Calculated properties

We ran r2SCAN on Ti₅PdPt₄ (P4/mmm, No. 123) and found that its average Bader volume of Ti is 10.0 Å³, its average Bader volume of Pd is 19.9 Å³ and its average Bader volume of Pt is 21.0 Å³. When AgGa₂Al₂ (R3̄m, No. 166) is calculated with r2SCAN, the average Bader volume of Ag is 19.0 Å³, the average Bader volume of Ga is 18.1 Å³ and the average Bader volume of Al is 14.7 Å³. We ran r2SCAN on Ba3Ir4Ge16 (I4/mmm) and found that its average Bader volume of Ba is 25.5 Å³, its average Bader volume of Ir is 22.7 Å³ and its average Bader volume of Ge is 19.6 Å³. When Y₄Mg₃Ir (P4/mmm, No. 123) is calculated with r2SCAN, the average Bader volume of Y is 20.7 Å³, the average Bader volume of Mg is 28.7 Å³ and the average Bader volume of Ir is 35.0 Å³. We ran r2SCAN on LiLa2Al3 (R-3m) and found that its average Bader volume of Li is 3.7 Å³, its average Bader volume of La is 25.6 Å³ and its average Bader volume of Al is 27.0 Å³. We ran r2SCAN on CaMn₃N₃ (P2₁/m, No. 11) and found that its average Bader volume of Ca is 11.1 Å³, its average Bader volume of Mn is 11.0 Å³ and its average Bader volume of N is 12.3 Å³. When EuYGe₂O₇ (C2, No. 5) is calculated with r2SCAN, the average Bader volume of Eu is 16.1 Å³, the average Bader volume of Y is 13.1 Å³, the average Bader volume of Ge is 7.7 Å³ and the average Bader volume of O is 16.2 Å³. We ran r²SCAN+rVV10 on chalcopyrite LiInSe₂ and found that its average Bader volume of Li is 3.7 Å³, its average Bader volume of In is 21.0 Å³ and its average Bader volume of Se is 39.3 Å³. We ran r2SCAN on VCrMnIr (F4̄3m, No. 216) and found that its average Bader volume of V is 9.9 Å³, its average Bader volume of Cr is 11.9 Å³, its average Bader volume of Mn is 10.8 Å³ and its average Bader volume of Ir is 21.8 Å³. We ran r2SCAN on YbYV₂O₈ (I4̄m2, No. 119) and found that its average Bader volume of Yb is 11.9 Å³, its average Bader volume of Y is 11.9 Å³, its average Bader volume of V is 7.4 Å³ and its average Bader volume of O is 14.8 Å³. We ran r2SCAN on Ba₆CuAg₃ (P2₁/m, No. 11) and found that its average Bader volume of Ba is 41.9 Å³, its average Bader volume of Cu is 38.8 Å³ and its average Bader volume of Ag is 45.1 Å³. When Ag₄In (Fdd2, No. 43) is calculated with r2SCAN, the average Bader volume of Ag is 18.2 Å³ and the average Bader volume of In is 18.6 Å³. We ran r2SCAN on Y3Ti3Rh9Si2 (P-62m) and found that its average Bader volume of Y is 13.7 Å³, its average Bader volume of Ti is 10.0 Å³, its average Bader volume of Rh is 20.3 Å³ and its average Bader volume of Si is 10.7 Å³. When Cu₅Al₂ (Cccm, No. 66) is calculated with r2SCAN, the average Bader volume of Cu is 14.4 Å³ and the average Bader volume of Al is 8.2 Å³. We ran r²SCAN+rVV10 on C8H8CoN4O2S2 (P21/c) and found that its average Bader volume of Co is 9.7 Å³, its average Bader volume of C is 9.5 Å³, its average Bader volume of O is 12.9 Å³, its average Bader volume of N is 13.2 Å³, its average Bader volume of H is 6.0 Å³ and its average Bader volume of S is 29.5 Å³. We ran r2SCAN on RbSrScF₆ (Imma, No. 74) and found that its average Bader volume of Rb is 28.3 Å³, its average Bader volume of Sr is 17.0 Å³, its average Bader volume of Sc is 8.1 Å³ and its average Bader volume of F is 17.1 Å³.